Computed values

| Crystal | Space group | Theory | Result |
|---|---|---|---|
| Ni6AlGe | P4/mmm | r²SCAN | principal EFG component Vzz at the Al site -0.17 ×10²¹ V/m²; aluminum electric field gradient (EFG) asymmetry parameter 0.00; Al NQCC (absolute value) 0.605 MHz; frequency of the uppermost Al NQR line 0.182 MHz; principal EFG component Vzz at the Ge site -0.23 ×10²¹ V/m²; germanium electric field gradient (EFG) asymmetry parameter 0.00 |
| Ti3ZnC2 | P63/mmc | r²SCAN | average volume per atom 13 Å^3/atom |
| Cu4AuIn | F-43m | r²SCAN | smallest copper–copper separation d_min 2.46 Å; Cu–Au nearest-neighbor distance 2.88 Å; Cu–In nearest-neighbor distance 2.88 Å |
| In3TeSe3 | R-3 | r2SCAN+rVV10 | solar absorptance of an opaque sample 65 %; visible light transmission (VLT) through a 10 nm film 48 %; width of the photon-energy range with hyperbolic dispersion 0.00 eV; interband ε2 averaged over 800–2500 nm 13 |